DFT results

[r²SCAN+rVV10] radium nickel antimonide (Ra2NiSb2) (C2/m, #12): resistivity × MFP, worst axis = 152 ×10⁻¹⁶ Ω m²
[r²SCAN] intermetallic AgPt (P4/nmm, #129), keeping the RuPt lattice: ρλ product along [001] = 14.87 10⁻¹⁶ Ω m²
[r²SCAN] Sc8C3OSe4 (R-3m, #166): shear elastic modulus = 86.6 GPa, Young's modulus = 210 GPa, Poisson ratio (ν) = 0.21, density = 4.71 g cm⁻³, bulk modulus −V(∂P/∂V) = 122 GPa, elastic anisotropy index Aᵁ = 0.03
[HISS] GaAgCl3Br (P1, #1), +1% uniaxial strain parallel to [100]: lowest zone-centre optic mode frequency (negative when imaginary) = 23.83 cm-1
[GGA-PBEsol] intermetallic HfZr (P-6m2, #187), (0001) plane strained biaxially by +3% (remark: without LO-TO splitting): highest phonon wavenumber at q = 0 (without LO–TO splitting) = 145 cm-1
[HSEsol] NbTi2CN2 (I4/mmm, #139): density of electronic states g(E) within roughly 0.4 eV on either side of the Fermi level = 0.296 states/eV per atom
[r²SCAN] PdPtSi2 (P21/m): imaginary part of the interband dielectric function at 0.5 eV = 34, imaginary part of the interband dielectric function at 0.75 eV = 21, imaginary part of the interband dielectric function at 1 eV = 14, imaginary part of the interband dielectric function at 1.25 eV = 12, imaginary part of the interband dielectric function at 1.5 eV = 13, imaginary part of the interband dielectric function at 2 eV = 15
[r²SCAN] scandium hafnium tungsten nitride (Sc16Hf15WN32) (R-3m, #166): formation energy from the elements = -2.06 eV per atom